Computed values

Calculations on LuFeNO [#123] with PET-OMat-S (machine-learned potential) yield a unit cell volume (Z = 1) of 48.94 Å³.

With PBEsol, we obtain for Ba₈CuGa₂ [#12] a conventional cell volume of 862.3 Å³, a number of atoms in the cell of 22 and a volume per atom of 39.19 Å³.

With PBEsol, we obtain for U2Rh2In [P4/mbm] a cell volume of 197.8 Å³ and a number of formula units Z of 2.

With PBEsol, we obtain for MoRuNi [#12] a cell volume (Z = 4) of 157.0 Å³ and a volume per atom of 13.09 Å³.

With HSEsol, we obtain for Rb₂NaGaAs₂ [#72] a cell volume (Z = 4) of 684.5 Å³.

Calculations on Sr2Ti2Bi2OF2 [I4/mmm] with PBEsol yield a unit cell volume of 356.7 Å³ and a number of atoms in the cell of 18.

Calculations on Ba₂Ni₃S₅ [#65] with MACE-MPA-0 (machine-learned potential) yield a unit cell volume (Z = 2) of 462.0 Å³.

With PBEsol, we obtain for Au₃AgIn₃Sn [#25] a unit cell volume (8 atoms) of 164.0 Å³.

Calculations on TaWP₂Cl₂ [#187] with PBE+D3(BJ) yield a volume of the unit cell of 103.9 Å³, a number of atoms in the cell of 6 and a volume per atom of 17.32 Å³.

With BEEF-vdW, we obtain for TaGe2 [I4/mmm] a unit cell volume (Z = 2) of 98.94 Å³.

Calculations on Rh2ZrSn [Pmmn] with r2SCAN yield a cell volume V (Z = 2) of 136.2 Å³ and a volume per atom of 17.02 Å³.

With PBEsol, we obtain for Na2PtH6 [Fm-3m] a unit-cell volume of 378.9 Å³, a number of formula units Z of 4 and a volume per atom of 10.53 Å³.

Calculations on V₃Al [#123] with AM05 yield a cell volume V of 54.09 Å³, a number of atoms in the cell of 4 and a volume per atom of 13.52 Å³.

With WC, we obtain for KNaLiVTe₄ [#82] a volume of the conventional unit cell (Z = 2) of 530.8 Å³ and a volume per atom of 33.17 Å³.

With PBEsol, we obtain for SrCaZr3O8 [Cm] a volume of the conventional unit cell of 379.3 Å³ and a number of formula units Z of 2.

Calculations on Cd₃Be₂Se₅ [#44] with SG4 yield a conventional cell volume of 458.0 Å³ and a number of atoms in the cell of 20.